According to r²SCAN+U, CaO (calcia) has a magnetic moment of 0.00 μB per formula unit. According to r²SCAN, Sr2MnMoO6 (R-3) has a magnetic moment of 0.00 μB per formula unit.